Cd2Ge3 [#12] by HSE -> calculated band gap 0.00 eV
ScTaIr2Sb2 [#31] by r²SCAN + SOC (remark: The undoped crystal's own electrons and holes change the coefficient by 10 μV/K or more up to 10¹⁹ per cm³ at 900 K, and the second set's often at heavier doping and lower temperature too. Those values hang on the gap, and on giving electrons and holes the same relaxation time. HSE06 gives these bands a gap of 1.12 eV) -> undoped Seebeck coefficient (a, 600 K) 287 μV/K, undoped Seebeck coefficient (a, 900 K) 186 μV/K, undoped Seebeck coefficient (b, 600 K) -697 μV/K, undoped Seebeck coefficient (b, 900 K) -484 μV/K, undoped Seebeck coefficient (c, 600 K) -235 μV/K, undoped Seebeck coefficient (c, 900 K) -201 μV/K